Computed values

[r2SCAN+U] Mo₈Y₇LuF₄₈ [R3̄] (remark: the magnetic order is undecided): magnetic moment = 0.00 μB per formula unit